a learned potential, harmonic, at constant volume, on a structure that the potential relaxed and DFT didn't predicts that AgCdBeInTe4 in I-4 has a harmonic heat capacity at 298 K by a learned potential of 187.2 J/(mol K).